DFT results

formula; symmetry; case; experimental value; theory; remark; result
K2LiNbO4; C2/m; -; -; r2SCAN; -; "V_zz(Li) 0.12 ×10²¹ V/m²; η_Q(Li) 0.35; magnitude of e²qQ/h at the Li site 0.117 MHz; highest NQR transition frequency for Li 0.059 MHz; V_zz(Nb) -4.94 ×10²¹ V/m²; η_Q(Nb) 0.07"
monoclinic SrRuSi2; P21/m, #11; -; -; r2SCAN; -; "CIE 1976 lightness 71; a* 0.00; CIE b* -2; chroma in the CIE L*a*b* colour space 2"
orthorhombic IrBiS; Pca21, #29; Sn-on-Bi substitution (Sn_Bi), on 1 of 8 sublattice sites; -; r2SCAN+SOC; -; "calculated max. energy gap near E_F 0.607 eV; calculated energy of the lowest unoccupied state relative to the highest occupied state 0.000 eV"
monoclinic BaCrThN4; P21/m, #11; -; -; r2SCAN; -; ΔH_f -1.2 eV atom⁻¹
monoclinic Ba3CuTc2O9; C2/m, #12; -; -; HSE06; -; "maximum absolute local magnetic moment on Tc (atomic-sphere integration) 1.00 μ_B; maximum absolute local magnetic moment on Cu (atomic-sphere integration) 0.78 μ_B; maximum absolute local magnetic moment on O (atomic-sphere integration) 0.18 μ_B"
beta-KBiSe2; -; -; -; r2SCAN and r2SCAN+rVV10; -; ε_s 35
orthorhombic LaSn2Sb2; Cmcm, #63; -; -; r2SCAN+rVV10; -; "interband contribution to ε_2 at 0.5 eV 90; interband contribution to ε_2 at 0.75 eV 49; interband contribution to ε_2 at 1 eV 33; interband contribution to ε_2 at 1.25 eV 34; interband contribution to ε_2 at 1.5 eV 32; interband contribution to ε_2 at 2 eV 25"
hexagonal Mg3BAsO3; P63/mmc, #194; -; -; PBEsol; -; wavenumber of the lowest-lying optical phonon at the Brillouin zone centre (negative if imaginary) -252.9 1/cm
orthorhombic SrLaNiO4; Cmcm, #63; -; -; r2SCAN+U; -; "√⟨u_a²⟩ of Sr at 298 K 0.074 Å; rms displacement of Sr along the b axis at 298 K 0.064 Å; rms thermal displacement of Sr atoms parallel to c at 298 K 0.075 Å; √⟨u_a²⟩ of La at 298 K 0.076 Å; rms displacement of La along the b axis at 298 K 0.060 Å; rms thermal displacement of La atoms parallel to c at 298 K 0.073 Å"
triclinic Au5VO4; P-1, #2; -; -; r2SCAN+U; -; "ρ 10.87 g/cc; decomposition energy ΔE_d (compound minus competing phases) 46 meV atom⁻¹; D(E_F) 0.11 per eV per atom"
monoclinic Ba(BrO3)2·H2O; C2/c, #15; -; -; r2SCAN; -; bulk modulus K 35 GPa
orthorhombic CeYTe3; Cmcm, #63; -; -; r2SCAN+rVV10; -; net magnetic moment μ 0.0 μ_B/atom
(111)-oriented L12 VIr3 surface; -; outermost layer VIr3, subsurface VIr3; -; r2SCAN; -; "outward shift δz of outer V atoms with respect to mid-slab -0.13 Å; outward shift δz of outer Ir atoms with respect to mid-slab -0.05 Å"
lime (calcium oxide); -; -0.8% (111) biaxial strain; unstrained CaO (Fm-3m): static permittivity = 11.6; LDA; -; ε_s 14
TlPdIO6; P312; -; -; r2SCAN shifted to the HSE06 gap; -; "long-wavelength limit of the optical refractive index n_∞ 2.30; electronic contribution to the dielectric constant 5.28; RI at 589 nm 2.52; optical anisotropy Δn in the long-wavelength limit 0.169; optical anisotropy Δn (589 nm) 0.200; absorption threshold for vertical transitions at α = 1 μm⁻¹ 2.68 eV"
orthorhombic SnTeSe; Pmn21, #31; -; -; r2SCAN+rVV10; -; "mean energy of the filled tellurium 5p states measured from the Fermi level -2.27 eV; occupation n_4p per Se atom 4.5; mean energy of the filled selenium 4p states measured from the Fermi level -2.42 eV"
monoclinic AgMnO4 (silver permanganate); P21/c, #14; Sr-on-Ag substitution (Sr_Ag); -; r2SCAN with HSE06 band edges; -; "number of unpaired electrons in the +1 charge state 0.00; number of unpaired electrons in the 0 charge state 1"
NbRuAs; P-62m; -; -; r2SCAN; -; "CIE 1976 lightness 80; a* 0.00; CIE b* 3; chroma in the CIE L*a*b* colour space 3"
HfZrAg3; P4/nmm; -; -; r2SCAN; -; "logarithmic derivative of the magnetic moment with respect to volume 0.94; inverse volume compressibility 123 GPa"
orthorhombic SrMgZn2Ga; Imm2, #44; -; -; r2SCAN; -; "V_zz(Sr) 3.31 ×10²¹ V/m²; η_Q(Sr) 0.02; magnitude of e²qQ/h at the Sr site 24.4 MHz; highest NQR transition frequency for Sr 4.07 MHz; V_zz(Mg) 0.54 ×10²¹ V/m²; η_Q(Mg) 0.28"
monoclinic Zn8AlGa; C2/m, #12; -0.5% (001) biaxial strain; -; HSE06; doubtful: it relaxed to a cell whose proportions differ from the given one's by over 8%; calculated bandgap energy 0.0 eV
orthorhombic TlMnZrF7; Cmcm, #63; -; -; r2SCAN+U; -; "conduction-band density-of-states effective mass 2.2 mₑ; N_c at 300 K 8e+19 per cm³; energy distance to the next-lowest conduction band with the same spin orientation 0.06 eV; DOS effective mass m*_DOS (holes) 30 mₑ; hole effective density of states (Nv) at 300 K 4.1e+21 per cm³; spacing between the uppermost valence band and the next one of like spin 0.00 eV"
rhombohedral Fe6CoGe; R-3m, #166; -; -; r2SCAN; -; "shear modulus G 70 GPa; elastic modulus 185 GPa"
CaTi on amorphous ZrO2; -; -; -; r2SCAN; a learned potential made the glass; "work function Φ of the detached electrode 3.01 eV; unrelaxed work of separation 3.90 J m⁻²"
monoclinic RbCaVI2Cl4; C2, #5; ↑↓↑↓ spin stacking of (001) planes; -; WC; -; largest local magnetic moment (spin contribution) 1.999 μ_B
trigonal SrEuCd2Pb2; P3m1, #156; -; -; r2SCAN; -; ΔH_f -0.6 eV atom⁻¹
rhombohedral Cs3Sc3NpSe8; R-3m, #166; -; -; r2SCAN+rVV10; -; "hull distance 2 meV atom⁻¹; atomization energy per atom 4.60 eV atom⁻¹; ρ 5.02 g/cc; SOC-corrected formation energy -1.832 eV atom⁻¹"
tetragonal Ca2VWO6; I4/m, #87; -; -; r2SCAN+U; -; "hull distance 37 meV atom⁻¹; ρ 5.87 g/cc"
orthorhombic Ba4Te3S; Pmmm, #47; 300 K; -; r2SCAN+rVV10; -; "cubic anharmonicity of the forces at classical thermal amplitudes as a percentage of the harmonic term 20; four-phonon percentage of the total scattering rate of heat-carrying phonons 21; percentage of lattice thermal conductivity from wave-like tunnelling 9"
Mg4GeSe5; I4/m; -; -; PBEsol; -; "wavenumber of the lowest-lying optical phonon at the Brillouin zone centre (negative if imaginary) 74.33 1/cm; one-third of the trace of the high-frequency dielectric tensor 11.10; directionally averaged long-wavelength refractive index 3.332"
Ta4AlC3 MAX phase; -; -; -; r2SCANh; -; ΔH_f -0.6 eV atom⁻¹
trigonal SnCSi; P-3m1, #164; -; -; r2SCAN; -; "ρ 5.046 g/cc; average nearest-neighbor distance ⟨d_NN⟩ 2.008 Å; unit-cell edge length a 3.648 Å; unit cell dimension c 9.070 Å; ⟨d⟩ from the C site to its 4 NNs 2.148 Å"